First-principles data

Ru15Sr8Sb16 (P-4m2, #115); SCAN; cell volume (39 atoms) 884.9 Å³; volume per atom 22.69 Å³
Cs2SrSe2O8 (R-3m); hybrid DFT (HSE06); conventional cell volume (hexagonal axes, Z = 3) 715.1 Å³
TaPt2 (Cmcm); DFT (r2SCAN); volume of the unit cell (Z = 4) 193.4 Å³
stannite silver zinc tin sulfide; PET-OMAD-S (machine-learned potential); cell volume V 356.0 Å³; number of atoms in the cell 16
Na4GaBr5 (I4/m); r2SCAN0; volume of the conventional unit cell (Z = 2) 546.3 Å³; volume per atom 27.32 Å³
GaPr2 (Pnma, #62); rev-vdW-DF2; conventional cell volume (Z = 4) 338.9 Å³
TaTi3Si4 (Pmmm); MACE-MPA-0 (machine-learned potential); unit cell volume (8 atoms) 118.7 Å³
AlCo4N5 (I-4, #82); DFT (r2SCAN); conventional cell volume (20 atoms) 199.2 Å³
ZnSiO3 (R-3); DFT (r2SCAN); cell volume (hexagonal axes, Z = 18) 1394 Å³; volume per atom 15.49 Å³
rhombohedral KNbO3 (R3m); r2SCAN+D3(BJ)-ATM; cell volume (hexagonal axes, 15 atoms) 193.5 Å³
PdTiZr2Si4 (Pm, #6); PET-OMAD-S (machine-learned potential); volume of the conventional unit cell 128.2 Å³; number of atoms in the cell 8
Pb4GeS3Se2 (I4mm, #107); DFT (PBEsol); cell volume V 514.3 Å³; number of atoms in the cell 20